* LaBi2IO8 (Cmmm): r2SCAN meta-GGA electron effective mass along the c axis 0.58 m_0, electron m* (∥ b) 0.73 m_0, electron effective mass along [100] 3.1 m_0
* NaLaCr₂O₈ (No. 119): r2SCAN meta-GGA ab-plane effective electron mass 1.4 m_0, electron effective mass along the c axis 1.5 m_0
* AgV3O8 (P21/m): r2SCAN meta-GGA electron m* (∥ b) 0.99 m_0, effective electron mass at 7° to the ab-plane normal 13 m_0
* Ti₃Pt₄Bi₂Sb₂ (No. 121): r2SCAN meta-GGA ab-plane effective electron mass 0.47 m_0, electron effective mass along the c axis 1.1 m_0
* K₃CuTe₂ (No. 167): r2SCAN+rVV10 ab-plane effective electron mass 0.42 m_0, electron effective mass along the c axis 0.25 m_0
* C₆H₁₂N₂O₄ (No. 4): r2SCAN+rVV10 effective mass mn* for electrons 2° away from the a axis 1.4 m_0, electron m* (∥ b) 6.4 m_0, effective electron mass at 2° to the ab-plane normal 17 m_0
* Cu₂CdGeTe₂S₂ (No. 42): r2SCAN meta-GGA electron effective mass along [100] 0.19 m_0, electron m* (∥ b) 0.19 m_0, electron effective mass along the c axis 0.23 m_0
* Fe₂PtCl₈ (No. 12): r2SCAN+U+rVV10 electron m* (∥ b) 13 m_0, effective electron mass at 21° to the ab-plane normal 43 m_0